Task: estimate the r²SCAN+rVV10 result for monoclinic AuBi4Pt [P2_1/c].
Answer: plasma frequency 4.41 eV, rms Fermi velocity 6.45 ×10⁵ m/s, resistivity times mean free path 17.5 ×10⁻¹⁶ Ω m², lowest plasma frequency 4.26 eV, highest plasma frequency 4.51 eV and resistivity times mean free path along best axis 16.9 ×10⁻¹⁶ Ω m²

Task: estimate the r²SCAN result for tetragonal HfNbSn4 [I4/mcm].
Answer: plasma frequency 3.50 eV, rms Fermi velocity 4.39 ×10⁵ m/s, resistivity times mean free path 18.8 ×10⁻¹⁶ Ω m², lowest plasma frequency 2.91 eV, highest plasma frequency 4.46 eV and resistivity times mean free path along best axis 11.6 ×10⁻¹⁶ Ω m²

Q: What does r²SCAN give for Sr2Cu4AgAs3 [P-4m2]?
A: The plasma frequency is 3.28 eV, the rms Fermi velocity is 5.53 ×10⁵ m/s, the resistivity times mean free path is 28.2 ×10⁻¹⁶ Ω m², the lowest plasma frequency is 1.65 eV, the highest plasma frequency is 3.84 eV and the resistivity times mean free path along best axis is 21.4 ×10⁻¹⁶ Ω m².

Task: estimate the r²SCAN result for tetragonal Ga2In6Mg3 [I4/mmm].
Answer: plasma frequency 5.77 eV, rms Fermi velocity 10.0 ×10⁵ m/s, resistivity times mean free path 15.5 ×10⁻¹⁶ Ω m², lowest plasma frequency 3.86 eV, highest plasma frequency 6.52 eV and resistivity times mean free path along best axis 12.4 ×10⁻¹⁶ Ω m²

Task: estimate the r²SCAN result for orthorhombic In4IrLa2Pt [Amm2].
Answer: plasma frequency 3.37 eV, rms Fermi velocity 4.13 ×10⁵ m/s, resistivity times mean free path 19.6 ×10⁻¹⁶ Ω m², lowest plasma frequency 3.30 eV, highest plasma frequency 3.46 eV and resistivity times mean free path along best axis 19.0 ×10⁻¹⁶ Ω m²

Task: estimate the r²SCAN result for tetragonal Ru3Ta4V [P4/mmm].
Answer: plasma frequency 3.86 eV, rms Fermi velocity 4.15 ×10⁵ m/s, resistivity times mean free path 15.0 ×10⁻¹⁶ Ω m², lowest plasma frequency 3.66 eV, highest plasma frequency 3.96 eV and resistivity times mean free path along best axis 14.2 ×10⁻¹⁶ Ω m²

Q: What does r²SCAN give for Ca2Cu3Ga5 [Ibam]?
A: The plasma frequency is 5.21 eV, the rms Fermi velocity is 7.04 ×10⁵ m/s, the resistivity times mean free path is 13.5 ×10⁻¹⁶ Ω m², the lowest plasma frequency is 5.09 eV, the highest plasma frequency is 5.38 eV and the resistivity times mean free path along best axis is 12.1 ×10⁻¹⁶ Ω m².

Task: estimate the r²SCAN result for orthorhombic GeLa4NSn [Cmcm].
Answer: plasma frequency 2.08 eV, rms Fermi velocity 3.21 ×10⁵ m/s, resistivity times mean free path 38.7 ×10⁻¹⁶ Ω m², lowest plasma frequency 1.51 eV, highest plasma frequency 2.42 eV and resistivity times mean free path along best axis 28.4 ×10⁻¹⁶ Ω m²

Q: What does r²SCAN give for Mg4Rh5Ir [P4/mmm]?
A: The plasma frequency is 4.67 eV, the rms Fermi velocity is 4.55 ×10⁵ m/s, the resistivity times mean free path is 11.7 ×10⁻¹⁶ Ω m², the lowest plasma frequency is 1.45 eV, the highest plasma frequency is 5.63 eV and the resistivity times mean free path along best axis is 8.08 ×10⁻¹⁶ Ω m².

Q: What does r²SCAN+rVV10 give for trigonal Cl6Cs2CuRu [P-3m1]?
A: The plasma frequency is 0.30 eV, the rms Fermi velocity is 0.85 ×10⁵ m/s, the resistivity times mean free path is 525 ×10⁻¹⁶ Ω m², the lowest plasma frequency is 0.22 eV, the highest plasma frequency is 0.42 eV and the resistivity times mean free path along best axis is 309 ×10⁻¹⁶ Ω m².

Task: estimate the r²SCAN result for orthorhombic Cu2La3O8Sr [Amm2].
Answer: plasma frequency 0.78 eV, rms Fermi velocity 2.49 ×10⁵ m/s, resistivity times mean free path 275 ×10⁻¹⁶ Ω m², lowest plasma frequency 0.27 eV, highest plasma frequency 0.99 eV and resistivity times mean free path along best axis 190 ×10⁻¹⁶ Ω m²

Task: estimate the r²SCAN result for tetragonal Ca2GaGe3Pd4 [P-4m2].
Answer: plasma frequency 5.09 eV, rms Fermi velocity 6.20 ×10⁵ m/s, resistivity times mean free path 12.2 ×10⁻¹⁶ Ω m², lowest plasma frequency 4.01 eV, highest plasma frequency 5.55 eV and resistivity times mean free path along best axis 9.97 ×10⁻¹⁶ Ω m²